crystal  space group  system  functional  remark  result
Tb2MnGa6  Fm-3m  -  r2SCAN meta-GGA  -  unscreened intraband plasma energy 4.46 eV; first (lowest) plasmon energy 14.46 eV; solar absorptivity of the opaque material 44 %; daylight transmittance of a 10 nm film 19 %; mean ε2 over 800–2500 nm (interband only, no Drude term) 27
tetragonal AuNi8  I4/mmm, #139  -  r2SCAN with spin–orbit coupling  -  spin magnetisation 0.65 T
orthorhombic Ca4Cu3Si  Pmm2, #25  -  r2SCAN meta-GGA  -  bare plasma frequency ωpl 3.32 eV; Fermi-surface rms average of vF 4.51 ×10⁵ m/s; interconnect figure of merit ρλ 22.3 ×10⁻¹⁶ Ω m²; plasma frequency along the direction where it is lowest 2.00 eV; max. plasma freq. 4.08 eV; resistivity scaling figure of merit ρλ for the best axis 15.5 ×10⁻¹⁶ Ω m²
LaFCl2  R3m  -  HSE06+D3  doubtful: two programs disagree under rev-vdW-DF2  calculated energy gap 5.97 eV
tetragonal Ba3GaO5  I4/mcm, #140  Va_Ga⁰ defect, 36-atom cell  r2SCAN meta-GGA  -  electronic density of states near the Fermi level (within about 0.4 eV) 0.745 states/eV per atom
hexagonal AgIn  P6_3/mmc, #194  -  HSE06 hybrid DFT  -  wavenumber of the lowest-lying optical phonon at the Brillouin zone centre (negative if imaginary) 84.52 cm⁻¹
Sr6Si2NH  P21/c  -  r2SCAN+rVV10 shifted to the HSE06 gap  -  refractive index at 589 nm in a direction 19° from the a axis 4.05; RI at 589 nm (along b) 4.17; principal refractive index at 589 nm (axis inclined 54° to c) 4.19
tetragonal AlCuS4Zn2  I-42m, #121  -  r2SCAN meta-GGA  -  Kurtz–Perry effective second-harmonic generation coefficient dKP 2.09 pm/V; d_max for E(2ω) ∥ E(ω) 2.86 pm/V; Miller δ 0.020 pm/V